Calculated properties

When Ca2YScSe4 in P2/m is calculated with HSE06, the theoretical VBM–CBM gap is 0.0 eV.
When CaSc5S6 in C2/m is calculated with r²SCAN, the interband ε<sub>2</sub> at 0.5 eV is 64, the interband ε<sub>2</sub> at 0.75 eV is 12, the interband ε<sub>2</sub> at 1 eV is 4.6, the interband ε<sub>2</sub> at 1.25 eV is 2.5, the interband ε<sub>2</sub> at 1.5 eV is 1.8 and the interband ε<sub>2</sub> at 2 eV is 1.6.
When tetragonal Al<sub>5</sub>RuZr in P4/mmm is calculated with r²SCAN, the DOS at E<sub>F</sub> is 0.33 per eV per atom.
We ran r2SCAN+D3(BJ)-ATM on CsZnInP2 in C2/m and found that its atomic volume is 28 Å^3/atom.
When orthorhombic BaO<sub>7</sub>Ti<sub>2</sub>Zn<sub>2</sub> in Imm2 is calculated with r²SCAN, the EFG tensor eigenvalue V<sub>zz</sub> for Ba is -6.28 ×10²¹ V/m², the EFG asymmetry parameter η at the Ba site is 0.49, the magnitude of e²qQ/h at the Ba site is 35.8 MHz, the highest pure quadrupole resonance frequency of barium is 18.6 MHz, the EFG tensor eigenvalue V<sub>zz</sub> for Zn is -3.71 ×10²¹ V/m² and the EFG asymmetry parameter η at the Zn site is 0.60.
We ran LDA on LiNi2 in Fd-3m and found that its DOS within ~0.2 eV of E<sub>F</sub> is 0.743 states/eV per atom, its modulus of rigidity (Hill average) is 80.55 GPa, its Hill-averaged Young's modulus is 204.2 GPa, its elastic modulus C<sub>11</sub> is 228.6 GPa, its elastic modulus C<sub>12</sub> is 105.0 GPa and its elastic modulus C<sub>44</sub> is 96.15 GPa.
When rhombohedral Mn<sub>3</sub>Na<sub>4</sub>PaSe<sub>8</sub> in R-3m is calculated with r²SCAN, the mean Bader basin volume V<sub>Bader</sub> of Na is 9.5 Å3, the mean Bader basin volume V<sub>Bader</sub> of Mn is 12.4 Å3, the mean Bader basin volume V<sub>Bader</sub> of Pa is 19.6 Å3 and the mean Bader basin volume V<sub>Bader</sub> of Se is 34.4 Å3.
When tetragonal Au<sub>3</sub>BiCa<sub>4</sub> in I4/mmm is calculated with r²SCAN, the Fermi-level DOS projected onto Ca 3d orbitals (per eV per Ca atom) is 0.41, the Fermi-level DOS projected onto Au 5d orbitals (per eV per Au atom) is 0.033, the Fermi-level DOS projected onto Bi 6s orbitals (per eV per Bi atom) is 0.023 and the Fermi-level DOS projected onto Bi 6p orbitals (per eV per Bi atom) is 0.17.
When monoclinic Mo<sub>2</sub>O<sub>8</sub>S in P2<sub>1</sub> is calculated with r2SCAN+U, the ΔE<sub>hull</sub> is 5 meV atom⁻¹ and the ρ is 3.75 g/cm³.
We ran r²SCAN on monoclinic C<sub>15</sub>H<sub>23</sub>NO in C2 and found that its r2SCAN-calculated gap in the absence of spin-orbit effects is 4.14 eV.
We ran r2SCAN+rVV10 on tetragonal CoO<sub>2</sub>Rb<sub>5</sub>Se in P4/mmm and found that its ΔE<sub>hull</sub> is 0.0 meV atom⁻¹, its E<sub>coh</sub> is 3.18 eV/atom and its ρ is 3.60 g/cm³.
When N on S's site in CuScS2 in P3m1 (site 1a at 0 0 0.62) is calculated with r2SCAN with HSE06 band edges, the (0/-) level relative to the valence band maximum is 0.03 eV and the (0/-) level's depth below the conduction band minimum is 1.86 eV.
We ran r2SCAN with HSE06 band edges on V on Be's site in Be2TeS in I-42d (in the growth that favours it most) (remark: further charges may be stable) and found that its formation energy in the +2 charge state with the Fermi level at the valence band maximum is 0.60 eV, its formation energy in the +1 charge state with the Fermi level at the valence band maximum is 0.17 eV, its formation energy in the 0 charge state with the Fermi level at the valence band maximum is 1.30 eV, its formation energy in the -1 charge state with the Fermi level at the valence band maximum is 4.23 eV and its formation energy in the -2 charge state with the Fermi level at the valence band maximum is 7.86 eV.
We ran r2SCAN with spin–orbit coupling on monoclinic Ba<sub>2</sub>Cu<sub>2</sub>HfSe<sub>5</sub> in C2/m (remark: The undoped crystal's own electrons and holes change the coefficient by 10 μV/K or more up to 10¹⁸ per cm³ at 300 K, up to 10¹⁹ at 600 K and up to 10²⁰ at 900 K, and the second set's often at heavier doping and lower temperature too. Those values, of which some even have their sign reversed, hang on the gap, and on giving electrons and holes the same relaxation time. r2SCAN usually makes a gap too narrow. HSE06 gives these bands a gap of 0.67 eV) and found that its intrinsic conductivity normalised by the scattering time τ along the axis of highest σ at 300 K is 0.054 ×10¹⁸ per Ω m s, its intrinsic conductivity normalised by the scattering time τ along the axis of highest σ at 600 K is 1.1 ×10¹⁸ per Ω m s, its intrinsic conductivity normalised by the scattering time τ along the axis of highest σ at 900 K is 4.0 ×10¹⁸ per Ω m s, its second-largest eigenvalue of the σ/τ tensor at zero doping and 300 K is 0.024 ×10¹⁸ per Ω m s, its second-largest eigenvalue of the σ/τ tensor at zero doping and 600 K is 0.42 ×10¹⁸ per Ω m s and its second-largest eigenvalue of the σ/τ tensor at zero doping and 900 K is 1.4 ×10¹⁸ per Ω m s.
When beta-antimony dioxide in C2/c (at 300 kelvin) is calculated with r²SCAN, the median mean free path of heat carriers is 74 nm, the median v<sub>g</sub> of heat-carrying phonons is 3.0 km s⁻¹ and the median lifetime of heat-carrying phonons is 22 ps.
When monoclinic ordered PbCd<sub>3</sub>Se<sub>3.5</sub>S<sub>0.5</sub> in Cm is calculated with r2SCANh, the theoretical VBM–CBM gap is 0.8 eV.
When orthorhombic GaSi<sub>3</sub> in Cmce is calculated with r²SCAN, the magnetic moment is 0.0 μ_B/atom.
When triclinic C<sub>15</sub>H<sub>19</sub>NO<sub>5</sub> in P-1 is calculated with r2SCAN+rVV10, the mean Bader basin volume V<sub>Bader</sub> of C is 8.6 Å3, the mean Bader basin volume V<sub>Bader</sub> of H is 6.3 Å3, the mean Bader basin volume V<sub>Bader</sub> of O is 15.6 Å3 and the mean Bader basin volume V<sub>Bader</sub> of N is 6.7 Å3.
When orthorhombic AgAu<sub>3</sub>Cs<sub>4</sub> in Pmm2 is calculated with HSE06, the theoretical band-gap energy (incl. SOC) is 0.00 eV.
We ran HSE06 on the tetragonal ordered Mg<sub>0.5</sub>Hg<sub>0.25</sub>Cd<sub>0.25</sub>Se(101) surface in I-42m (half a layer of Se termination above Hg, from the bulk band edges) and found that its surface electron affinity is 4.9 eV.
When MoNF3 in P-1 is calculated with r2SCAN+rVV10, the C<sub>45</sub> is 1.5 GPa, the C<sub>46</sub> is -2.6 GPa and the C<sub>56</sub> is -1.9 GPa.
When Tl2NpF6 in Cmcm is calculated with r2SCAN+U, the EFG tensor eigenvalue V<sub>zz</sub> for Tl is -2.11 ×10²¹ V/m² and the EFG asymmetry parameter η at the Tl site is 0.58.
We ran r²SCAN on C18H16Cl4N2O2 in P-1 and found that its r2SCAN-calculated gap in the absence of spin-orbit effects is 1.86 eV.
We ran r2SCAN with spin–orbit coupling on holes in monoclinic AgInO<sub>5</sub>Se in C2/c (remark: The undoped crystal's own electrons and holes change the coefficient by 10 μV/K or more up to 10¹⁹ per cm³ at 900 K, and the second set's often at heavier doping and lower temperature too. Those values, of which some even have their sign reversed, hang on the gap, and on giving electrons and holes the same relaxation time. r2SCAN usually makes a gap too narrow. HSE06 gives these bands a gap of 2.26 eV) and found that its peak thermoelectric power factor per relaxation time at 300 K is 5.6 ×10¹⁰ W/(m K² s), its peak thermoelectric power factor per relaxation time at 600 K is 8.3 ×10¹⁰ W/(m K² s) and its peak thermoelectric power factor per relaxation time at 900 K is 9.5 ×10¹⁰ W/(m K² s).